First-principles data

Calculations on monoclinic TaZr2MgN4 [P2/m] with DFT (r2SCAN) yield a ħω_p (intraband, unscreened) of 6.12 eV, an unscreened plasma energy (minimum over polarisation directions) of 5.45 eV, an energy of the lowest-lying plasmon of 2.70 eV, a photon-energy span of the clear window above the plasmon of 0.25 eV, a plasmonic quality factor −ε1/ε2 at 633 nm of 1.7 and an αs (opaque sample) of 30 %.
Calculations on tetragonal Cu2CaSb2 [I4/mmm] with DFT (r2SCAN) yield a ħω_p (intraband, unscreened) of 4.23 eV, an unscreened plasma energy (minimum over polarisation directions) of 4.04 eV, an energy of the lowest-lying plasmon of 13.96 eV, an αs (opaque sample) of 50 % and a width of the photon-energy range with hyperbolic dispersion of 0.00 eV.
Calculations on tetragonal Al4AuRh3 [P4/mmm] with DFT (r2SCAN) yield a ħω_p (intraband, unscreened) of 5.23 eV, an unscreened plasma energy (minimum over polarisation directions) of 5.10 eV, an energy of the lowest-lying plasmon of 19.26 eV, a plasmonic quality factor −ε1/ε2 at 633 nm of 0.52, an αs (opaque sample) of 39 % and a daylight transmission at 10 nm thickness of 35 %.
Calculations on tetragonal ZnAuAg2Mg2Sc2 [P-4m2] with DFT (r2SCAN) yield a ħω_p (intraband, unscreened) of 5.06 eV, an energy of the lowest-lying plasmon of 11.62 eV, a plasmonic quality factor −ε1/ε2 at 633 nm of 0.67, an αs (opaque sample) of 35 %, a daylight transmission at 10 nm thickness of 45 % and a width of the photon-energy range with hyperbolic dispersion of 0.00 eV.
Calculations on SrAu4Si2 [Cmmm] with DFT (r2SCAN) yield a ħω_p (intraband, unscreened) of 5.85 eV, an unscreened plasma energy (minimum over polarisation directions) of 5.54 eV, an energy of the lowest-lying plasmon of 12.85 eV, a plasmonic quality factor −ε1/ε2 at 633 nm of 0.02, an αs (opaque sample) of 39 % and a daylight transmission at 10 nm thickness of 29 %.
With DFT (r2SCAN), we obtain for trigonal AgPt3Pd2 [P-3m1] a ħω_p (intraband, unscreened) of 6.39 eV, an unscreened plasma energy (minimum over polarisation directions) of 4.39 eV, a plasmonic quality factor −ε1/ε2 at 633 nm of 0.99, an αs (opaque sample) of 24 %, a daylight transmission at 10 nm thickness of 23 % and a width of the photon-energy range with hyperbolic dispersion of 0.00 eV.
Calculations on hexagonal Sn3Mg6La2 [P-62m] with DFT (r2SCAN) yield a ħω_p (intraband, unscreened) of 1.64 eV, an unscreened plasma energy (minimum over polarisation directions) of 1.52 eV, an energy of the lowest-lying plasmon of 12.30 eV, a plasmonic quality factor −ε1/ε2 at 633 nm of 0.21, an αs (opaque sample) of 42 % and a daylight transmission at 10 nm thickness of 20 %.
With DFT (r2SCAN), we obtain for monoclinic Ga2Pd8Mg [C2/m] a ħω_p (intraband, unscreened) of 4.67 eV, an unscreened plasma energy (minimum over polarisation directions) of 4.26 eV, a plasmonic quality factor −ε1/ε2 at 633 nm of 0.42, an αs (opaque sample) of 35 %, a daylight transmission at 10 nm thickness of 27 % and a width of the photon-energy range with hyperbolic dispersion of 0.00 eV.
With DFT (r2SCAN), we obtain for triclinic GaAu6Si [P-1] a ħω_p (intraband, unscreened) of 6.10 eV, an unscreened plasma energy (minimum over polarisation directions) of 5.77 eV, an energy of the lowest-lying plasmon of 10.79 eV, a plasmonic quality factor −ε1/ε2 at 633 nm of 0.99, an αs (opaque sample) of 23 % and a daylight transmission at 10 nm thickness of 21 %.
Calculations on monoclinic PtThH [P21/m] with DFT (r2SCAN) yield a ħω_p (intraband, unscreened) of 4.62 eV, an unscreened plasma energy (minimum over polarisation directions) of 3.78 eV, an energy of the lowest-lying plasmon of 13.89 eV, an αs (opaque sample) of 50 %, a daylight transmission at 10 nm thickness of 30 % and a width of the photon-energy range with hyperbolic dispersion of 0.00 eV.
With DFT (r2SCAN), we obtain for tetragonal Al3Zn4MgCa2 [P-4m2] a ħω_p (intraband, unscreened) of 5.94 eV, an energy of the lowest-lying plasmon of 12.30 eV, a plasmonic quality factor −ε1/ε2 at 633 nm of 0.09, an αs (opaque sample) of 34 %, a daylight transmission at 10 nm thickness of 23 % and a width of the photon-energy range with hyperbolic dispersion of 0.00 eV.
With DFT (r2SCAN), we obtain for hexagonal Os3Re [P63/mmc] a ħω_p (intraband, unscreened) of 5.84 eV, an unscreened plasma energy (minimum over polarisation directions) of 4.55 eV, an αs (opaque sample) of 38 %, a daylight transmission at 10 nm thickness of 23 %, a width of the photon-energy range with hyperbolic dispersion of 0.00 eV and a mean imaginary dielectric constant ε₂ due to interband transitions at wavelengths of 800 to 2500 nm of 43.
With DFT (r2SCAN), we obtain for YbTaRu2 [P4/mmm] a ħω_p (intraband, unscreened) of 3.96 eV, an unscreened plasma energy (minimum over polarisation directions) of 3.67 eV, an energy of the lowest-lying plasmon of 11.65 eV, an αs (opaque sample) of 45 %, a daylight transmission at 10 nm thickness of 19 % and a width of the photon-energy range with hyperbolic dispersion of 0.00 eV.
Calculations on Pd8Cu2S [Immm] with DFT (r2SCAN) yield a ħω_p (intraband, unscreened) of 3.49 eV, an unscreened plasma energy (minimum over polarisation directions) of 3.19 eV, a plasmonic quality factor −ε1/ε2 at 633 nm of 0.31, an αs (opaque sample) of 36 %, a daylight transmission at 10 nm thickness of 25 % and a width of the photon-energy range with hyperbolic dispersion of 0.00 eV.
Calculations on tetragonal Zr2GeSiSe2 [P-4m2] with DFT (r2SCAN) yield a ħω_p (intraband, unscreened) of 2.01 eV, an unscreened plasma energy (minimum over polarisation directions) of 1.08 eV, an energy of the lowest-lying plasmon of 19.09 eV, an αs (opaque sample) of 54 %, a daylight transmission at 10 nm thickness of 30 % and a width of the photon-energy range with hyperbolic dispersion of 0.19 eV.
With DFT (r2SCAN), we obtain for rhombohedral Au4ZrSc3 [R-3m] a ħω_p (intraband, unscreened) of 4.39 eV, an unscreened plasma energy (minimum over polarisation directions) of 4.29 eV, an energy of the lowest-lying plasmon of 12.07 eV, a plasmonic quality factor −ε1/ε2 at 633 nm of 0.52, an αs (opaque sample) of 42 % and a daylight transmission at 10 nm thickness of 56 %.